Computed values

When Ir<sub>3</sub>La<sub>7</sub> (space group P6<sub>3</sub>mc) is calculated with r2SCAN, the D<sub>calc</sub> is 8.70 g cm⁻³, the ΔE vs. competing phases is -8 meV atom⁻¹, the cohesive energy is 5.52 eV per atom and the total DOS at the Fermi energy is 1.05 per eV per atom.